Computed values

nickel orthotitanate (Ni2TiO4) (space group Fd-3m) was studied in r²SCAN+U, where its C_v(50 K) equals 11.2 J/(mol K), its C_v(100 K) equals 46.2 J/(mol K), its C_v(200 K) equals 103.6 J/(mol K), its C_v(298 K) equals 133.0 J/(mol K), its C_v(600 K) equals 161.7 J/(mol K) and its C_v(1000 K) equals 169.4 J/(mol K).
Y6ZnAl (space group I4/mmm) was studied in r²SCAN, where its energy above the convex hull equals 43 meV per atom, its cohesion energy equals 3.91 eV per atom, its electronic density of states at the Fermi level N(E_F) equals 0.70 per eV per atom, its γ_bare equals 13.12 mJ/(mol K²) and its volumetric mass density equals 4.54 g cm⁻³.
Mg2TcGa3 (space group R-3m) was studied in r²SCAN, where its energy above the convex hull equals 19 meV per atom, its cohesion energy equals 3.31 eV per atom, its electronic density of states at the Fermi level N(E_F) equals 0.33 per eV per atom, its γ_bare equals 4.68 mJ/(mol K²) and its volumetric mass density equals 5.88 g cm⁻³.
Within r²SCAN, Ni4GeSi3 (space group P21/m) is found to have a lattice vibrational entropy at 50 K of 8.8 J/(mol K), a lattice vibrational entropy at 100 K of 45.6 J/(mol K), a lattice vibrational entropy at 200 K of 130.4 J/(mol K), a lattice vibrational entropy at 298 K of 196.8 J/(mol K), a lattice vibrational entropy at 600 K of 327.2 J/(mol K) and a lattice vibrational entropy at 1000 K of 427.2 J/(mol K).
Within r²SCAN, Pd6SnB2 (space group C2/m) is found to have an energy above the convex hull of 71 meV per atom, a cohesion energy of 4.76 eV per atom, an electronic density of states at the Fermi level N(E_F) of 0.31 per eV per atom, a γ_bare of 6.57 mJ/(mol K²), a volumetric mass density of 9.92 g cm⁻³ and an energy of formation including the spin-orbit interaction of -0.285 eV per atom.
Ru2Ni9As (space group P4/mmm) was studied in PBEsol+DMFT, where its Sommerfeld coefficient γ equals 64.58 mJ/(mol K²).
Within r²SCAN, Mg8Ni2Ir (space group C2/m) is found to have an energy above the convex hull of 78 meV per atom, a cohesion energy of 2.86 eV per atom, an electronic density of states at the Fermi level N(E_F) of 0.38 per eV per atom, a γ_bare of 9.8 mJ/(mol K²), a volumetric mass density of 4.46 g cm⁻³ and an energy of formation including the spin-orbit interaction of -0.119 eV per atom.
HfSnO4 (space group I-4m2) was studied in r²SCAN, where its lattice vibrational entropy at 50 K equals 7.2 J/(mol K), its lattice vibrational entropy at 100 K equals 28.2 J/(mol K), its lattice vibrational entropy at 200 K equals 75.6 J/(mol K), its lattice vibrational entropy at 298 K equals 115.8 J/(mol K), its lattice vibrational entropy at 600 K equals 205.2 J/(mol K) and its lattice vibrational entropy at 1000 K equals 277.8 J/(mol K).
Within PBEsol+DMFT, TiMnCoGa (space group F-43m) is found to have a Sommerfeld coefficient γ of 49.84 mJ/(mol K²).
Ti5Si (space group R32) was studied in PBEsol+DMFT, where its Sommerfeld coefficient γ equals 14.010 mJ/(mol K²).
YRuAl (space group P-62m) was studied in PBEsol+DMFT, where its Sommerfeld coefficient γ equals 4.293 mJ/(mol K²).
Within r²SCAN, Ba2ScPd7P3 (space group I-4m2) is found to have an energy above the convex hull of 60 meV per atom, a cohesion energy of 4.50 eV per atom, an electronic density of states at the Fermi level N(E_F) of 0.36 per eV per atom, a γ_bare of 11.0 mJ/(mol K²) and a volumetric mass density of 7.81 g cm⁻³.
Within a learned potential, quasi-harmonic to first order, at constant pressure, on a structure that the potential relaxed and DFT didn't, La3Te4 (space group I-43d) is found to have a heat capacity at constant pressure at 300 K by a learned potential of 175.7 J/(mol K).
Within r²SCAN, BiTeO4 (space group C2) is found to have a lattice vibrational entropy at 50 K of 15.6 J/(mol K), a lattice vibrational entropy at 100 K of 43.8 J/(mol K), a lattice vibrational entropy at 200 K of 96.0 J/(mol K), a lattice vibrational entropy at 298 K of 139.2 J/(mol K), a lattice vibrational entropy at 600 K of 230.4 J/(mol K) and a lattice vibrational entropy at 1000 K of 303.6 J/(mol K).
LaPt2In3 (space group P6/mmm) was studied in r²SCAN, where its energy above the convex hull equals 133 meV per atom, its cohesion energy equals 4.48 eV per atom, its electronic density of states at the Fermi level N(E_F) equals 0.42 per eV per atom, its γ_bare equals 6.00 mJ/(mol K²), its volumetric mass density equals 10.88 g cm⁻³ and its energy of formation including the spin-orbit interaction equals -0.710 eV per atom.
Mn4Pd5Ag (space group Pmmm) was studied in r²SCAN, where its energy above the convex hull equals 5 meV per atom, its cohesion energy equals 4.09 eV per atom, its electronic density of states at the Fermi level N(E_F) equals 0.16 per eV per atom, its γ_bare equals 3.8 mJ/(mol K²) and its volumetric mass density equals 9.51 g cm⁻³.
Within r²SCAN+rVV10, SiON glass (38.4 at.% Si, 31.4 at.% O and 30.2 at.% N) (remark: a learned potential made the glass) is found to have a vibrational entropy at 300 K of 1.37 k_B per atom and a zero-point energy of 109 meV per atom.
Pb2NbTaO6 (space group P4/mmm) (at 4 GPa) was studied in PBEsol+DMFT, where its Sommerfeld coefficient γ equals 12.55 mJ/(mol K²).
antiperovskite Mn3PdN was studied in r²SCAN, where its heat capacity C_p at 300 K equals 112.5 J/(mol K), its specific heat (300 K) equals 0.394 J/(g K) and its C_el equals 1.5 J/(mol K).
Y3Ni2Cu9 (space group Immm) was studied in r²SCAN, where its energy above the convex hull equals 44 meV per atom, its cohesion energy equals 4.24 eV per atom, its electronic density of states at the Fermi level N(E_F) equals 0.46 per eV per atom, its γ_bare equals 15.0 mJ/(mol K²) and its volumetric mass density equals 7.48 g cm⁻³.
Within r²SCAN, Ba16Rh3Au5 (space group Cm) is found to have an energy above the convex hull of 7 meV per atom, a cohesion energy of 3.20 eV per atom, an electronic density of states at the Fermi level N(E_F) of 0.63 per eV per atom, a γ_bare of 35.5 mJ/(mol K²), a volumetric mass density of 5.15 g cm⁻³ and an energy of formation including the spin-orbit interaction of -0.447 eV per atom.
Within PBEsol+DMFT, V5MnFe4 (space group P4/mmm) ((001) in-plane biaxial strain of +3%) is found to have a Sommerfeld coefficient γ of 69.71 mJ/(mol K²).
Within PBEsol+DMFT, Co3Ni (space group P-6m2) (P = 8 GPa) is found to have a Sommerfeld coefficient γ of 49.20 mJ/(mol K²).
Within r²SCAN, Ga-doped PdSn3 (Ga on 10/24 Sn sites) is found to have a relative volume of formation of -4.85 %, a formation energy of -0.292 eV/atom and a reaction energy for formation from competing phases of 0.044 eV/atom.
Within r²SCAN, Y4Sb3As (space group Pm-3m) is found to have an average linear thermal expansion coefficient at 300 K of 11.11 10⁻⁶/K, a macroscopic Grüneisen parameter at 300 K of 1.599, a constant-pressure heat capacity (Cp) at 300 K of 195.68 J/(mol K) and an entropy at 298.15 K of 307.52 J/(mol K).
lanthanum tristannide (LaSn3) (space group P63/mmc) was studied in r²SCAN, where its energy above the convex hull equals 51 meV per atom, its cohesion energy equals 3.94 eV per atom, its electronic density of states at the Fermi level N(E_F) equals 0.54 per eV per atom, its γ_bare equals 5.08 mJ/(mol K²), its volumetric mass density equals 7.31 g cm⁻³ and its energy of formation including the spin-orbit interaction equals -0.510 eV per atom. Measurements on LaSn3 (Pm-3m) find a Sommerfeld coefficient of 11.6 mJ/(mol K²) and a formation enthalpy of -253.6 kJ/mol.
Nb2GaC (space group R-3m) was studied in PBEsol+DMFT, where its Sommerfeld coefficient γ equals 4.684 mJ/(mol K²).
CoVAl (space group I4mm) (on the lattice of CoFeAl) was studied in PBEsol+DMFT, where its Sommerfeld coefficient γ equals 9.462 mJ/(mol K²).
Within r²SCAN, Rh2NiSn (space group I4/mmm) is found to have an energy above the convex hull of 0.0 meV per atom, a cohesion energy of 4.99 eV per atom, an electronic density of states at the Fermi level N(E_F) of 0.66 per eV per atom, a γ_bare of 6.24 mJ/(mol K²), a volumetric mass density of 11 g cm⁻³ and an energy of formation including the spin-orbit interaction of -0.284 eV per atom.
Within PBEsol+DMFT, TaCo2 (space group Fd-3m) is found to have a Sommerfeld coefficient γ of 17.349 mJ/(mol K²).
awaruite (FeNi3) was studied in r²SCAN, where its lattice vibrational entropy at 50 K equals 3.6 J/(mol K), its lattice vibrational entropy at 100 K equals 24.0 J/(mol K), its lattice vibrational entropy at 200 K equals 70.8 J/(mol K), its lattice vibrational entropy at 298 K equals 105.6 J/(mol K), its lattice vibrational entropy at 600 K equals 172.0 J/(mol K) and its lattice vibrational entropy at 1000 K equals 222.0 J/(mol K).
russellite bismuth tungstate (Bi2WO6) was studied in r²SCAN, where its lattice vibrational entropy at 50 K equals 26.1 J/(mol K), its lattice vibrational entropy at 100 K equals 71.1 J/(mol K), its lattice vibrational entropy at 200 K equals 153.0 J/(mol K), its lattice vibrational entropy at 298 K equals 217.8 J/(mol K), its lattice vibrational entropy at 600 K equals 354.6 J/(mol K) and its lattice vibrational entropy at 1000 K equals 464.4 J/(mol K).